Within HSE06, RbPdAlF6 (Pnma) is found to have a theoretical band gap of 3.7 eV.

LaBN₂ (R-3m) (-1.5% isotropic strain within the (10-10) plane) was studied in vdW-DF-C09, where its theoretical band gap equals 2.6 eV.

Within r²SCAN, Ba₃N₂ (barium nitride) (R-3c) is found to have a theoretical band gap of 0.3 eV.

Within r²SCAN+SOC, Mn2Ge (P63/mmc) (+1% biaxial strain in the (0001) plane, other dimensions held) is found to have a theoretical band gap of 0.0 eV.